First-principles data

Q: What does DFT-r2SCAN give for Nb2InSb3 [P-4m2]?
A: The volume of the unit cell (Z = 1) is 131.4 Å³ and the volume per atom is 21.90 Å³.